## Ti₂V(PO₄)₃ in R3̄c
r²SCAN+U results
principal component of the electric field gradient at the titanium site: -4.49 ×10²¹ V/m²
Ti-site field-gradient asymmetry parameter: 0.00
Ti quadrupolar coupling constant CQ (absolute value): 26.8 MHz
highest-frequency Ti NQR line: 5.75 MHz
principal component of the electric field gradient at the vanadium site: -0.91 ×10²¹ V/m²
V-site field-gradient asymmetry parameter: 0.00

## C₂₄H₃₄O₁₄ in P1̄
r²SCAN+rVV10 results
E_form: -0.53 eV/atom

## NbCo₄Ni in F4̄3m
r2SCAN meta-GGA results
Nb-4d N(EF) per eV per Nb atom: 0.81
Co-3d N(EF) per eV per Co atom: 1.16
Ni-3d N(EF) per eV per Ni atom: 1.05

## amorphous B52Mg20Ca14Zr14 oxide
r²SCAN+rVV10 results
remark: a learned potential made the glass
material density: 3.152 g/cc
E-modulus: 75.430 GPa
average cation coordination: 4.545
mean bond length ⟨d⟩: 1.907 Å
per-atom formation energy: -2.948 eV/atom

## fcc Au(100) on top of orthorhombic KAuO₂(010)
r²SCAN+rVV10 results
remark: this method failed a lab check: work of separation
ideal work of separation: 0.381 J/m2

## C5H3N3OS in C2/c
r²SCAN+rVV10 results
N 2p PDOS per atom integrated over occupied states: 2.9
normalized first moment of the occupied N 2p projected density of states about the VBM: -5.47 eV
S 3p PDOS per atom integrated over occupied states: 3.7
normalized first moment of the occupied S 3p projected density of states about the VBM: -3.17 eV

## AgBGeO4 in I-4
MS-PBEl results
atomic volume: 12.2 Å³/atom

## Ca4Rh3H12 in Im-3m
r2SCAN meta-GGA results
incompressibility: 85 GPa

## praseodymium tribromide in P6₃/m, p-type carriers
r²SCAN + SOC results
thermoelectric power (TEP) at 900 K with doping of 1e+18 per cubic centimetre: 773 μV/K
thermoelectric power (TEP) at 900 K with doping of 1e+19 per cubic centimetre: 575 μV/K
thermoelectric power (TEP) at 900 K with doping of 1e+20 per cubic centimetre: 378 μV/K
thermoelectric power (TEP) at 900 K with doping of 1e+21 per cubic centimetre: 188 μV/K

## tantalum digermanide in P3₂12, point defect Bi_{Ge}, 1 of 18 replaced
mBEEF results
remark: doubtful: it includes the strain energy of another functional's geometry
energy of substitution: 2.13 eV

## chalcopyrite copper thiogallate
r2SCAN meta-GGA results
peak center of the strongest Raman line: 310 cm^-1
percent of the area under the Raman spectrum due to the strongest band: 62
scattering efficiency per unit path length and solid angle of the strongest Raman peak: 5600 ×10⁻⁹ per cm per sr
total Raman scattering efficiency S: 9200 ×10⁻⁹ per cm per sr
mean ε∞: 7.43
lab value: electronic permittivity 6.15 (298 K)

## CeSi₃N₅ in P2₁2₁2₁, at 300 kelvin
r2SCAN meta-GGA results
frequency below which phonons contribute 50% of κL in 100 nm grains: 102 cm^-1
frequency below which phonons contribute 90% of κL in 100 nm grains: 418 cm^-1

## LaNiAgGa₂ in P4/nmm
r2SCAN meta-GGA results
La 5d PDOS per atom integrated over occupied states: 2.2
centre of gravity of the occupied La 5d states with respect to the Fermi energy: -2.33 eV
La 4f PDOS per atom integrated over occupied states: 0.2
centre of gravity of the occupied La 4f states with respect to the Fermi energy: -1.57 eV
Ni 3d PDOS per atom integrated over occupied states: 8.8
centre of gravity of the occupied Ni 3d states with respect to the Fermi energy: -1.80 eV

## K2Pb(SO4)2 in R-3m, interstitial H, in the growth that favours it most
r²SCAN with HSE06 band edges results
defect formation energy ΔHD,q (q = +1, EF = EV): -1.65 eV
defect formation energy ΔHD,q (q = 0, EF = EV): 3.36 eV
defect formation energy ΔHD,q (q = -1, EF = EV): 6.70 eV

## SrCoGe₂ in Cmcm
r2SCAN meta-GGA results
ρλ product along the least favorable axis: 43.4 ×10⁻¹⁶ Ω m²

## V₄Rh₂Pt₃ in C2/m
r2SCAN meta-GGA results
magnitude of the V spin magnetic moment with spin-orbit coupling: 1.20 μB

## PdAg2 in C2/m
r2SCAN meta-GGA results
imaginary part of the interband dielectric function at 3 eV: 8.2
imaginary part of the interband dielectric function at 5 eV: 4.0

## GdOs₂B₂ in Fddd, 155Gd Mössbauer parameters
r2SCAN meta-GGA results
Gd Mössbauer isomer shift with respect to a source in SmPd₃: 0.46 mm/s
Gd Mössbauer quadrupole coupling constant e²qQ: -5.60 mm/s
principal component of the electric field gradient at the gadolinium site: -12.7 ×10²¹ V/m²
Gd-site field-gradient asymmetry parameter: 0.57

## AgInSeS in I2₁2₁2₁, p-type carriers
HSE06 + SOC results
thermoelectric power (TEP) at 900 K with doping of 1e+18 per cubic centimetre: 704 μV/K
thermoelectric power (TEP) at 900 K with doping of 1e+19 per cubic centimetre: 509 μV/K
thermoelectric power (TEP) at 900 K with doping of 1e+20 per cubic centimetre: 317 μV/K
thermoelectric power (TEP) at 900 K with doping of 1e+21 per cubic centimetre: 154 μV/K

## MoRh₄ in I4/m
r2SCAN meta-GGA results
colour parameter L*: 89
CIELAB a*: 0.00
color parameter b*: 0.00
CIELAB chroma C*: 0.00

## PdAl₆Ge₂ in P6̄2m
DFT (PBEsol) results
lowest q = 0 optical phonon frequency ν_opt (minus sign if imaginary): 46.58 cm^-1

## Ba2O(SO4) in C2/m
r2SCAN meta-GGA results
average electron effective mass: 0.57 m0

## Li₂HgSe in Fm3̄m
vdW-DF results
incompressibility: 46 GPa

## Ba₃GdFe₂O₉ in P3m1
r²SCAN+U results
opposite-spin valence band edge below the VBM: 0.71 eV
opposite-spin conduction band edge above the CBM: 0.20 eV